We ran DFT (r2SCAN) on Zn2Ga2O5 in Imm2 (temperature: 300) and found that its lattice thermal conductivity along c at 300 K by the Boltzmann equation in r2SCAN is 11.94 W/(m K).

When Ta$_2$BeC in P6$_3$/mmc, No. 194 is calculated with DFT (r2SCAN), the density is 12.19 g/cm³, the energy above competing phases is 225 meV/atom, the cohesive energy is 7.17 eV/atom and the states at Fermi level is 0.23 per eV per atom.

We ran r2SCAN+rVV10 and r2SCAN on MgGeF4 in C2 and found that its electron Frohlich coupling is 6.17, its hole Frohlich coupling is 8.18 and its mean longitudinal polar phonon is 50 meV.

When BaSiN$_2$ in Cmce, No. 64 (evaluated at temperature T = 300 K) is calculated with DFT (r2SCAN), the lattice thermal conductivity (a) is 10 W/(m K), the lattice thermal conductivity (b) is 3.8 W/(m K) and the lattice thermal conductivity (c) is 9.1 W/(m K).

When HgBeSe$_2$ in Pna2$_1$, No. 33 is calculated with DFT (r2SCAN), the largest shear thickness coupling k2 is 0.8 %, the largest clamped film e31f is 0.23 C/m² and the largest harvesting figure is 0.42 GPa.

We ran vdW-DF2 on ZnSc3Ru2 in P4/mmm and found that its lowest optical phonon at the zone centre (negative if imaginary) is 84.75 cm⁻¹.

When spinel ZnGa2O4 in Fd-3m is calculated with r2SCAN for the defects, against the other code's G0W0 band edges, the n-type doping limit below G0W0's conduction-band bottom is -0.41 eV.

When InSn$_3$Bi in Pnma, No. 62 is calculated with r2SCAN+rVV10, the mean Bader charge (In) is 0.18 e, the mean Bader charge (Sn) is 0.00 e and the mean Bader charge (Bi) is -0.19 e.

When magnesium indium selenide (MgIn$_2$Se$_4$) in R-3m, No. 166 is calculated with r2SCAN+rVV10 shifted to the HSE06 gap, the calculated onset above band gap is 0.63 eV, the onset of direct absorption at 10 per μm is 2.86 eV, the direct absorption at 589 nm is 2.0 per μm and the efficiency of an ideal solar cell 0.5 μm thick by direct absorption is 23.0 %.

We ran hybrid DFT (HSE06) on MnRuRh$_2$Ga$_2$ in Cm, No. 8 and found that its calculated band gap is 0.0 eV.

When Co$_2$Fe$_3$Ti(PO$_4$)$_6$ in R3, No. 146 is calculated with r2SCAN+U, the energy above hull is 39 meV/atom and the density is 3.49 g/cm³.

We ran PET-MAD-S 1.6 (machine-learned potential) on K5BrI4 in I4/mmm and found that its lowest optical phonon at the zone centre (negative if imaginary) is 20.50 cm⁻¹.